Simulation summary

Formula; Space group; System; Theory; Remark; Result; measured
CoTi2Te4; C2/m, No. 12; -; r²SCAN; -; "plasma frequency 1.55 eV; rms Fermi velocity 1.97 ×10⁵ m/s; resistivity times mean free path 45.7 ×10⁻¹⁶ Ω m²; lowest plasma frequency 1.22 eV; highest plasma frequency 1.70 eV; resistivity times mean free path along best axis 37.6 ×10⁻¹⁶ Ω m²"; -
Ca6Ni5O15; P21; at 300 K; r²SCAN+U; -; "frequency below which heat is carried in 100 nm grains (50%) 68 cm-1; frequency below which heat is carried in 100 nm grains (90%) 176 cm-1"; -
α-LiGaO2; R-3m, No. 166; -; r²SCAN; -; "density 5.12 g/cm³; energy above competing phases 34 meV/atom; cohesive energy 4.68 eV/atom"; LiGaO2 (phase not stated): density = 4187 kg/m³ (single crystal, orthorhombic 2mm)
BaRhRuO6; P312; at 300 K; r²SCAN; -; "frequency below which heat is carried (50%) 66 cm-1; frequency below which heat is carried (90%) 266 cm-1"; -
KHBr2; R-3m, No. 166; -; r²SCAN; -; electron effective mass 0.44 electron masses; -
glassy Si-Al-O-N (cation ratio Si:Al = 94:6, N/(N+O) = 0.85); -; -; r²SCAN with HSE06's shift; a learned potential made the glass; "calculated Tauc gap 4.468 eV; refractive index at 633 nm 1.948"; -
CrTa2O6; P21/c, No. 14; -; r²SCAN+U; -; "field gradient Vzz (Cr) 6.48 ×10²¹ V/m²; field gradient's asymmetry (Cr) 0.69; quadrupole coupling size (Cr) 23.5 MHz; highest NQR line (Cr) 12.7 MHz; field gradient Vzz (Ta) 11.5 ×10²¹ V/m²; field gradient's asymmetry (Ta) 0.28"; -
YPS4; I41/acd, No. 142; Cr-for-Y substitution, 8a (0, 0.25, 0.38); r²SCAN with HSE06 band edges; further charges may be stable; "transition level above valence band (-1/-2) 3.12 eV; transition level below conduction band (-1/-2) 0.08 eV; transition level above valence band (-2/-3) 3.12 eV; transition level below conduction band (-2/-3) 0.08 eV"; -